Calculated properties

Crystal & Space group & Method & Result \\
\hline
rhombohedral UCo$_3$ intermetallic & R$\bar{3}$m & r²SCAN & unit-cell volume (hexagonal axes) 462.0 Å³; number of formula units Z 9; volume per atom 12.83 Å³ \\
orthorhombic Cd$_4$Se$_3$Te & Pmmm & r²SCAN & conventional cell volume 194.3 Å³; number of atoms in the cell 8 \\
orthorhombic strontium gadolinium aluminum oxide Sr$_2$GdAlO$_5$ & Fmmm & r²SCAN & cell volume V (Z = 8) 978.5 Å³; volume per atom 13.59 Å³ \\
monoclinic Li$_2$Mg(CO$_3$)$_2$·2H$_2$O & P2$_1$/c & r2SCAN+rVV10 & unit cell volume 295.1 Å³; number of atoms in the cell 34 \\
CaCH2Se3Cl & C2/m & SevenNet-0 (machine-learned potential) & conventional cell volume (Z = 4) 675.7 Å³ \\
pyrochlore Lu$_2$V$_2$O$_7$ & - & r2SCAN+D3(BJ) & unit-cell volume (88 atoms) 962.4 Å³; volume per atom 10.94 Å³ \\
trigonal TiVW intermetallic & P3m1 & GGA-PBEsol & volume of the conventional unit cell 44.51 Å³; number of formula units Z 1 \\
tetragonal Y$_5$IrPd$_4$ intermetallic & P4/mmm & r²SCAN & volume of the unit cell 211.2 Å³; number of formula units Z 1 \\
tetragonal Y$_5$SiS$_4$ & I4/m & r²SCAN & unit cell volume 440.0 Å³; number of formula units Z 2 \\
tetragonal AlSiTaO$_6$ & P4$_2$nm & r²SCAN & cell volume (Z = 2) 169.8 Å³ \\
cubic HfMnRhFe intermetallic & F$\bar{4}$3m & PET-OMat-S (machine-learned potential) & cell volume V 233.1 Å³; number of atoms in the cell 16; volume per atom 14.57 Å³ \\
monoclinic distrontium silicate & P2$_1$/m & r2SCAN+rVV10 & cell volume V 203.5 Å³; number of formula units Z 2 \\
HfSSe & P2/m & PBE+D3(BJ) & volume of the conventional unit cell 138.2 Å³; number of formula units Z 2 \\
cubic Ga$_4$As$_3$P & P$\bar{4}$3m & GFN1-xTB (tight binding) & unit-cell volume 188.9 Å³; number of formula units Z 1 \\
Ta2NbPN2 & Pm & GGA-PBEsol & volume of the unit cell 78.73 Å³; number of formula units Z 1 \\
Rb & Im-3m & optB88-vdW & unit-cell volume 142.4 Å³; number of atoms in the cell 2; volume per atom 71.22 Å³ \\